Calculated properties

HSE06 with spin-orbit coupling, on the junction's k-mesh run on Ga₄ZnAs₄S (Imm2), donors: 5, acceptors: 5, bias: 0.3 finished: computed junction material's electronic gap including spin–orbit effects = 1.49 eV